Computed values

| Formula | Space group | Case | Functional | Remark | Result |
|---|---|---|---|---|---|
| MgSeO4 | Cmcm | (112) surface | band alignment in G0W0 (on r2SCAN's bands) | - | G0W0 ionization potential of the most stable surface 10.47 eV; EA (G0W0, most stable surface) 3.66 eV |
| Rb4BaSrTh2O8 | C2/m | (221) surface | G₀W₀@r2SCAN, with the vacuum from r2SCAN | - | G0W0 ionization potential of the most stable surface 4.65 eV; surface electron affinity from one-shot GW -0.38 eV |
| perovskite NdLuO₃(100) | - | - | band alignment in G0W0 (on r2SCAN's bands) | about 0.3 eV more on a face of like energy; 4f levels left out | G0W0 ionization potential of the most stable surface 7.18 eV; surface electron affinity from one-shot GW 0.27 eV |